First-principles data

At the HSE06 level, C2H7NO2S (space group P21/c, monoclinic) shows a calculated band gap of 7.32 eV.

At the HSE06 level, intermetallic Co7Al (space group Fm-3m, cubic) (+1.5% uniaxial strain along [001]) shows a calculated band gap of 0.00 eV.

At the HSE06 level, Fe2V3P6O24Te (space group P1, triclinic) shows a calculated band gap of 1.81 eV.

At the HSE06 level, MgMnF5 (magnesium manganese fluoride) (space group P-1, triclinic) shows a calculated band gap of 3.69 eV.

According to HSE06, Ba4AgO (barium silver oxide) (space group Cmcm, orthorhombic) has a calculated band gap of 0.00 eV.

According to HSE06, Cs2NaRuOF5 (space group I4mm, tetragonal) has a calculated band gap of 3.36 eV.

At the HSE06 level, MgCr3(SO4)6 (space group R3) shows a calculated band gap of 1.40 eV.

At the r2SCAN+rVV10 level, Mn2SnSe4 (space group Cmmm) shows a calculated band gap of 0.00 eV.

According to PBEsol, Ti16Ge5N12 (space group P-6m2, hexagonal) has a calculated band gap of 0.00 eV.

At the r2SCAN+SOC level, Au2HgSnTeSe3 (space group Cm, monoclinic) shows a calculated band gap of 0.00 eV.

At the HSE06 level, Ga3Al2PAs4 (space group R3m, rhombohedral) (-2.4% uniaxial strain along [11-20]) shows a calculated band gap of 1.83 eV.

According to HSE06, In2AlPSb2 (space group F222, orthorhombic) has a calculated band gap of 0.00 eV.

At the r2SCAN level, intermetallic MgPtAgGa(110) surface (space group F-43m, cubic) (4.5 Å film) shows a calculated band gap of 0.00 eV.

At the r2SCAN level, Sr3Mg3Sn8 (space group Immm) shows a calculated band gap of 0.00 eV.

According to HSE06, Li2CeF6 (space group P-31m) has a calculated band gap of 5.11 eV.

According to r2SCAN+rVV10, C15H13Cl3EuN3O (space group P-1, triclinic) has a calculated band gap of 0.12 eV.

At the HSE06 level, intermetallic ScRuNiZn (space group Pmmm, orthorhombic) shows a calculated band gap of 0.00 eV.

At the r2SCAN level, TiZn2 Laves phase shows a calculated band gap of 0.00 eV.

According to r2SCAN, intermetallic Pd2Tl (space group Pnma, orthorhombic) has a calculated band gap of 0.00 eV.

According to HSE06, Cu2InSe2S(010) surface (space group Cc, monoclinic) (5.9 Å film) has a calculated band gap of 0.00 eV.

According to HSE06, Li8N2Te (space group I41md, tetragonal) has a calculated band gap of 3.39 eV.

At the HSE06 level, SrBO2(OH) (space group P21/c, monoclinic) shows a calculated band gap of 6.23 eV.

At the r2SCAN level, MgZrMn2Ge2 (space group P4mm) shows a calculated band gap of 0.00 eV.

At the HSE06 level, Cu2CdGeSe3S (space group Cm, monoclinic) shows a calculated band gap of 1.02 eV.